## MgZn3O4 [Pm, no. 6]
PBEsol results
unit cell volume (8 atoms): 94.43 Å³

## Sr5Al10Si14O48 [P1, no. 1]
HSE06 results
unit cell volume: 1058 Å³
number of formula units Z: 1

## Zr2SeS [Imma, no. 74]
GFN1-xTB (tight binding) results
remark: doubtful: it relaxed to a cell whose proportions differ from the given one's by over 8%
unit cell volume: 339.0 Å³
number of formula units Z: 4

## Pd4SiGe3 [Pm, no. 6]
SevenNet-l3i5 (machine-learned potential) results
conventional cell volume: 130.5 Å³
number of formula units Z: 1